r2SCAN predicts that A15 V₃As has a total magnetic moment per atom of 0.00 Bohr magnetons per atom. PBEsol predicts that hcp scandium (space group P6₃/mmc) (at 3 gigapascals) has an electronic DOS in a window of about ±0.2 eV centered on the Fermi energy of 1.855 states/eV per atom, a mean Fermi velocity ⟨v_F⟩ of 2.451 10⁵ m/s, a ħω_p (directional average) of 4.144 eV, a basal-plane Drude plasma energy ħω_p of 3.367 eV, an intraband plasma frequency ω_p (E ∥ c) of 5.369 eV and a bulk resistivity × MFP, directional mean of 8.306 10⁻¹⁶ Ω m². PBEsol predicts that cubic AlNb₁₂Ge₂Te (space group Fm-3) has a density of 8.62 g/cc and a N(E_F) of 1.39 per eV per atom. r2SCAN gives Re2Ni3Ir4 (space group P4/mmm) a density of 18.48 g/cc, a cohesive energy per atom of 6.51 eV/atom and a N(E_F) of 0.73 per eV per atom. PBE gives Ti3HgN (space group Pm-3m) a density of 8.15 g/cc, an energy above the convex hull of competing phases of -45 meV/atom, a cohesive energy per atom of 5.13 eV/atom and a N(E_F) of 0.76 per eV per atom. r2SCAN+rVV10 predicts that monoclinic TaI₃Br (space group C2/m) has a density of 6.15 g/cc, an energy above the convex hull of competing phases of 43 meV/atom and a cohesive energy per atom of 3.46 eV/atom. r2SCAN+rVV10 predicts that KAu4In4 (space group P42/nmc) has a density of 9.75 g/cc, an energy above the convex hull of competing phases of 18 meV/atom, a cohesive energy per atom of 3.25 eV/atom and a N(E_F) of 0.42 per eV per atom. Measurements on bulk AlN (zincblende, F-43m) find a band gap of 5.34 eV. LDA gives the (110) face of zinc-blende aluminum nitride (7.8 Å thick film) a theoretical VBM–CBM gap of 2.51 eV.